First-principles data

titanium platinum silicide Ti2PtSi2 in P4/mbm
functional: r2SCAN
compression modulus: 182 GPa

intermetallic CaLaNi2 in Amm2
functional: r2SCAN
compression modulus: 45 GPa

intermetallic V2Pt3Zn in P4/mmm
functional: LDA
compression modulus: 265 GPa

PaFeAl2 in Cmcm
functional: r2SCAN
compression modulus: 111 GPa

intermetallic Sc11Ru4 in Fm-3m
functional: r2SCAN
compression modulus: 97 GPa

intermetallic Hf3RhCu2 in Cmmm
functional: r2SCAN
compression modulus: 155 GPa

Ti3GeO8 in C222
functional: r2SCAN+rVV10
compression modulus: 203 GPa

indium gallium aluminum phosphide InGa2Al2P5 in I-4m2
functional: GFN1-xTB (tight binding)
compression modulus: 71 GPa